At the PBEsol level, K2ThSnS4 in P2/m shows a mh* (harmonic average over directions) of 0.558 mₑ, an arithmetic mean of the Voigt and Reuss shear moduli of 23.06 GPa, a Young's modulus (Voigt–Reuss–Hill average) of 58.13 GPa, an ω_max(Γ) of the simulation cell of 286.1 cm^-1, a Poisson's ratio (Hill) of 0.260 and a vL (polycrystal) of 4.095 km s⁻¹. At the r2SCAN level, 27R-SiC in R3m (at 300 K) shows a κL along a in a single 100 nm grain of 98 W m⁻¹ K⁻¹, a lattice thermal conductivity κL of an individual 100 nm crystallite along the b axis of 98 W m⁻¹ K⁻¹ and a lattice contribution to the thermal conductivity along c within one grain of size 100 nm of 66 W m⁻¹ K⁻¹.